rhombohedral Cs2KMo3F12 [R-3m] was studied in r2SCAN+U, where its energy above hull (E_hull) equals 10 meV per atom and its ρ_calc equals 4.04 g/cm3. Within r2SCAN, cubic Ca2HgSn [Fm-3m] is found to have an energy above hull (E_hull) of 0.0 meV per atom, a cohesive energy of the solid of 2.71 eV atom⁻¹, a ρ_calc of 5.93 g/cm3 and a SOC-corrected formation energy of -0.749 eV atom⁻¹. Within r2SCAN+rVV10, C8H6ClNO4 [P-1] is found to have an energy above hull (E_hull) of 428 meV per atom, a cohesive energy of the solid of 4.92 eV atom⁻¹ and a ρ_calc of 1.73 g/cm3. In14Sn5S26 [Cm] was studied in r2SCAN, where its energy above hull (E_hull) equals 25 meV per atom, its cohesive energy of the solid equals 3.50 eV atom⁻¹, its ρ_calc equals 4.89 g/cm3 and its SOC-corrected formation energy equals -0.676 eV atom⁻¹. In experiments on In14Sn5S26 (monoclinic, high-temperature form), the density is 5.03 g/cm³ (single crystal, calculated from X-ray cell). cubic Ra2FePaO6 [Fm-3m] was studied in r2SCAN+U, where its energy above hull (E_hull) equals 0.0 meV per atom, its ρ_calc equals 8.98 g/cm3 and its SOC-corrected formation energy equals -3.106 eV atom⁻¹. Within r2SCAN, Bi2ScGaO6 [P21/c] is found to have an energy above hull (E_hull) of 57 meV per atom, a cohesive energy of the solid of 4.93 eV atom⁻¹, a ρ_calc of 8.46 g/cm3 and a SOC-corrected formation energy of -1.981 eV atom⁻¹. Within r2SCAN, VO(AsO4) [P21/c] is found to have an energy above hull (E_hull) of 7 meV per atom, a cohesive energy of the solid of 4.96 eV atom⁻¹ and a ρ_calc of 4.01 g/cm3. cubic TiRhAs [F-43m] was studied in r2SCAN, where its energy above hull (E_hull) equals 0.0 meV per atom, its cohesive energy of the solid equals 5.34 eV atom⁻¹ and its ρ_calc equals 7.47 g/cm3. Within r2SCAN, monoclinic YSb3O9 [P2_1/m] is found to have an energy above hull (E_hull) of 0.0 meV per atom, a cohesive energy of the solid of 4.86 eV atom⁻¹, a ρ_calc of 6.25 g/cm3 and a SOC-corrected formation energy of -1.983 eV atom⁻¹. orthorhombic CsTm2Cu3Se5 [Cmcm] was studied in r2SCAN (remark: 4f levels left out), where its energy above hull (E_hull) equals 8 meV per atom and its ρ_calc equals 6.87 g/cm3. Within r2SCAN+U, tetragonal CuCoF4 [I4/mcm] is found to have an energy above hull (E_hull) of 45 meV per atom and a ρ_calc of 5.21 g/cm3. Within r2SCAN, tetragonal Cu2InGaSe4 [I-42m] is found to have an energy above hull (E_hull) of 5 meV per atom, a cohesive energy of the solid of 3.45 eV atom⁻¹ and a ρ_calc of 5.63 g/cm3. NaCeSeS [R3m] was studied in r2SCAN+rVV10, where its energy above hull (E_hull) equals 4 meV per atom, its cohesive energy of the solid equals 4.82 eV atom⁻¹ and its ρ_calc equals 4.39 g/cm3. monoclinic Ba2Cd(HPO4)2(H2PO4)2 [P2_1/c] was studied in r2SCAN, where its energy above hull (E_hull) equals 0.0 meV per atom, its cohesive energy of the solid equals 4.87 eV atom⁻¹ and its ρ_calc equals 3.82 g/cm3. triclinic C14H10BrN3O3S [P-1] was studied in r2SCAN+rVV10, where its energy above hull (E_hull) equals 354 meV per atom, its cohesive energy of the solid equals 5.04 eV atom⁻¹ and its ρ_calc equals 1.80 g/cm3. monoclinic LiSiS2 [P2/m] was studied in r2SCAN, where its energy above hull (E_hull) equals 32 meV per atom, its cohesive energy of the solid equals 4.05 eV atom⁻¹ and its ρ_calc equals 2.20 g/cm3.